DFT results

- Na2Mn2As2O7(AsO4) [P1]: r2SCAN+U (remark: the magnetic order is undecided) largest local moment 4.11 Bohr magnetons, saturation magnetisation μ_0M_s 0.43 T, energetic preference for ferromagnetism over the lowest-lying alternative ordering 0.0 meV per magnetic atom